We ran r²SCAN with HSE06's shift on amorphous Si65N35 at 2.564 g/cm³ (remark: a learned potential made the glass; this method failed a lab check: refractive index) and found that its n at 633 nm is 3.178.
When glassy (In$_2$O$_3$)$_{0.579}$(Al$_2$O$_3$)$_{0.175}$(ZnO)$_{0.246}$ is calculated with r²SCAN with HSE06's shift (remark: a learned potential made the glass), the n at 633 nm is 2.042.
We ran r²SCAN with HSE06's shift on glassy B$_{39}$N$_{27}$H$_{23}$Si$_{11}$ (2.801 g/cc) (remark: a learned potential made the glass; this method failed a lab check: refractive index) and found that its n at 633 nm is 2.749.
When glassy ZnO–In$_2$O$_3$–SnO$_2$ (74.3 mol% ZnO, 14.3 mol% In$_2$O$_3$, 11.4 mol% SnO$_2$) is calculated with r²SCAN with HSE06's shift (remark: a learned potential made the glass), the n at 633 nm is 2.133.
We ran r²SCAN with HSE06's shift on glassy (Al$_2$O$_3$)$_{0.471}$(ZnO)$_{0.529}$ (remark: a learned potential made the glass) and found that its n at 633 nm is 1.750.
We ran r²SCAN with HSE06's shift on glassy Si$_{56}$H$_{31}$N$_{13}$ (2.288 g/cc) (remark: a learned potential made the glass; this method failed a lab check: refractive index) and found that its n at 633 nm is 3.300.
When glassy H$_{20}$Si$_{80}$ (2.196 g/cc) is calculated with r²SCAN with HSE06's shift (remark: a learned potential made the glass; this method failed a lab check: refractive index), the n at 633 nm is 3.947.
When glassy ZnO–SnO$_2$–In$_2$O$_3$ (64.5 mol% ZnO, 26.2 mol% SnO$_2$, 9.3 mol% In$_2$O$_3$) is calculated with r²SCAN with HSE06's shift (remark: a learned potential made the glass), the n at 633 nm is 2.106.